At the r²SCAN with HSE06 band edges level, a substitutional dysprosium impurity at the indium site in InAl7N8 in Cm, No. 8 shows an emission linewidth at 300 K for electron capture by the +1 charge state of 0.53 eV. At the r²SCAN with HSE06 band edges level, Sb on Sn's site in BaSnF6 in R-3 shows a photoluminescence linewidth at 300 K for recombination of a valence-band hole with the defect in charge state -1 of 0.82 eV. According to r²SCAN+rVV10 with HSE06 band edges, V_As in tetragonal Sr₄As₂O in I4/mmm, tetragonal (remark: further charges may be stable) has an emission linewidth at 300 K for electron capture by the +2 charge state of 0.37 eV. At the r²SCAN with HSE06 band edges level, P_Si in hexagonal AgLa₃SiS₇ in P6₃, hexagonal (remark: further charges may be stable) shows a photoluminescence linewidth at 300 K for recombination of a valence-band hole with the defect in charge state -3 of 0.45 eV. According to r²SCAN with HSE06 band edges, Li_Sr in rock-salt strontia in Fm-3m, cubic (remark: further charges may be stable) has an emission linewidth at 300 K for electron capture by the 0 charge state of 0.55 eV. According to r²SCAN with HSE06 band edges, Li_Sr in orthorhombic strontium magnesium fluoride in Cmc2₁, orthorhombic (remark: further charges may be stable) has an emission linewidth at 300 K for electron capture by the 0 charge state of 1.08 eV. According to r²SCAN with HSE06 band edges, Be_Y in cubic yttrium(III) oxide in Ia-3, cubic (site 8a at 0 0 0) has an emission linewidth at 300 K for electron capture by the 0 charge state of 0.65 eV. At the r²SCAN with HSE06 band edges level, N_O in monoclinic Nb₂Ca₄O₉ in P2₁/c, monoclinic (site 4e at 0.48 0.21 0.22) (remark: further charges may be stable) shows an emission linewidth at 300 K for electron capture by the 0 charge state of 0.73 eV. At the r²SCAN+rVV10 with HSE06 band edges level, As_Si in tetragonal Sn₈Ba₁₃Si₆As₂₂ in I-42m, tetragonal (site 4d at 0 0.5 0.25) shows a photoluminescence linewidth at 300 K for recombination of a valence-band hole with the defect in charge state 0 of 0.23 eV. At the r²SCAN with HSE06 band edges level, V_Ga in monoclinic calcium gallate (site 4e at 0.3 0.1 0.89) (remark: further charges may be stable) shows a photoluminescence linewidth at 300 K for recombination of a valence-band hole with the defect in charge state -3 of 0.58 eV. According to r²SCAN with HSE06 band edges, V_O in tetragonal TlLi₅O₄ in P4₂/nmc, tetragonal (site 8g at 0.25 0.64 0.02) (remark: further charges may be stable) has an emission linewidth at 300 K for electron capture by the +1 charge state of 0.55 eV. According to r²SCAN with HSE06 band edges, V_O in hexagonal Tb₃WO₉B in P6₃, hexagonal (site 6c at 0.2 0.73 0.67) (remark: further charges may be stable) has a photoluminescence linewidth at 300 K for recombination of a valence-band hole with the defect in charge state +1 of 0.76 eV. According to r²SCAN with HSE06 band edges, Sc_Al in orthorhombic perovskite scandium aluminate has a photoluminescence linewidth at 300 K for recombination of a valence-band hole with the defect in charge state -1 of 0.51 eV. According to r²SCAN+rVV10 with HSE06 band edges, In_Ba in orthorhombic In₂BaSe₄ in Fddd, orthorhombic (site 8a at 0.12 0.12 0.12) has an emission linewidth at 300 K for electron capture by the 0 charge state of 0.37 eV. At the r²SCAN with HSE06 band edges level, interstitial Mn in HfO2 in Pca21 (remark: further charges may be stable) shows a photoluminescence linewidth at 300 K for recombination of a valence-band hole with the defect in charge state +1 of 0.73 eV. At the r²SCAN+rVV10 with HSE06 band edges level, C_As in orthorhombic K₂GeAs₂ in Ibam, orthorhombic shows a photoluminescence linewidth at 300 K for recombination of a valence-band hole with the defect in charge state -1 of 0.31 eV. At the r²SCAN with HSE06 band edges level, Er_Cd in monoclinic CdCu₂GeTe₂S₂ in C2, monoclinic (remark: further charges may be stable) shows a photoluminescence linewidth at 300 K for recombination of a valence-band hole with the defect in charge state -1 of 0.25 eV. At the r²SCAN with HSE06 band edges level, V_O in HT-clinoenstatite magnesium metasilicate (site 8f at 0.12 0.25 0.16) (remark: further charges may be stable) shows an emission linewidth at 300 K for electron capture by the +1 charge state of 0.84 eV. According to r²SCAN with HSE06 band edges, Li_Ca in double perovskite CaBa₂TeO₆ (remark: further charges may be stable) has an emission linewidth at 300 K for electron capture by the 0 charge state of 0.67 eV. According to r²SCAN with HSE06 band edges, Sn_Bi in triclinic V₄Bi₆CaO₂₀ in P-1, triclinic (site 2i at 0.2 0.71 0.67) has a photoluminescence linewidth at 300 K for recombination of a valence-band hole with the defect in charge state -1 of 0.60 eV. According to r²SCAN with HSE06 band edges, F on O's site in Nb2P4O15 in P21 (site 2a at 0.16 0.21 0.32) (remark: further charges may be stable) has a photoluminescence linewidth at 300 K for recombination of a valence-band hole with the defect in charge state 0 of 0.82 eV. According to hybrid DFT (HSE06), Baᵢ in orthorhombic perovskite barium titanium oxide (remark: By its imaginary polar vibration the perfect crystal would distort at 0 K, and these numbers are for the undistorted form) has a photoluminescence linewidth at 300 K for recombination of a valence-band hole with the defect in charge state +1 of 0.71 eV. At the r²SCAN with HSE06 band edges level, Dyᵢ in orthorhombic Dy₂OS₂ in Pnma, orthorhombic shows a photoluminescence linewidth at 300 K for recombination of a valence-band hole with the defect in charge state +2 of 0.40 eV. According to r²SCAN with HSE06 band edges, interstitial H in TiSn3O8 in Immm (remark: further charges may be stable) has a photoluminescence linewidth at 300 K for recombination of a valence-band hole with the defect in charge state 0 of 0.61 eV.